Simulation summary

Formula & Space group & Functional & Remark & Result \\
\hline
Ac₃Ga₂NiO₉ & P3̄m1 & r²SCAN+U & - & formation energy relative to the convex hull 20 meV atom⁻¹; DOS at EF 0.08 per eV per atom; unrenormalized Sommerfeld coefficient γ0 2.7 mJ/(mol K²); crystallographic density Dx 9.30 g/cm^3; ΔHf (incl. SOC) -2.836 eV per atom \\
NiAl₃ with Fe substituted for 2 of the 8 Ni atoms and In for 10 of the 24 Al atoms & - & r2SCAN meta-GGA & it fails the test of stability & relative formation volume ΔVf/V_elements -7.42 %; enthalpy of formation from the elements -0.174 eV/atom; energy with respect to the most stable combination of other phases 0.17 eV/atom \\
CrNi₁₂Pt₃ & P4/mmm & r2SCAN meta-GGA & - & formation energy relative to the convex hull 55 meV atom⁻¹; cohesive energy (E_coh) 4.82 eV per atom; DOS at EF 1.00 per eV per atom; unrenormalized Sommerfeld coefficient γ0 37.6 mJ/(mol K²); crystallographic density Dx 11.88 g/cm^3; ΔHf (incl. SOC) -0.048 eV per atom \\
Ag₄Al₂ScTi & P4/mmm & r2SCAN meta-GGA & - & formation energy relative to the convex hull 90 meV atom⁻¹; cohesive energy (E_coh) 3.63 eV per atom; DOS at EF 0.30 per eV per atom; unrenormalized Sommerfeld coefficient γ0 5.68 mJ/(mol K²); crystallographic density Dx 7.06 g/cm^3 \\
CuNb₂S₆ & C2/m & r²SCAN+rVV10 & - & formation energy relative to the convex hull 74 meV atom⁻¹; cohesive energy (E_coh) 4.87 eV per atom; DOS at EF 0.40 per eV per atom; unrenormalized Sommerfeld coefficient γ0 8.46 mJ/(mol K²); crystallographic density Dx 4.22 g/cm^3 \\
Ca₂Fe₇MnO₂₄Sr₆ & Cmm2 & r²SCAN+U & - & formation energy relative to the convex hull 19 meV atom⁻¹; DOS at EF 0.11 per eV per atom; unrenormalized Sommerfeld coefficient γ0 10.4 mJ/(mol K²); crystallographic density Dx 5.31 g/cm^3 \\
IrPtScZr & F4̄3m & r2SCAN meta-GGA & - & formation energy relative to the convex hull 112 meV atom⁻¹; cohesive energy (E_coh) 6.68 eV per atom; DOS at EF 0.67 per eV per atom; unrenormalized Sommerfeld coefficient γ0 6.32 mJ/(mol K²); crystallographic density Dx 12.22 g/cm^3; ΔHf (incl. SOC) -1.032 eV per atom \\
CoNiAs4 & P2/m & r2SCAN meta-GGA & - & formation energy relative to the convex hull 14 meV atom⁻¹; cohesive energy (E_coh) 3.75 eV per atom; DOS at EF 0.20 per eV per atom; unrenormalized Sommerfeld coefficient γ0 2.82 mJ/(mol K²); crystallographic density Dx 7.29 g/cm^3 \\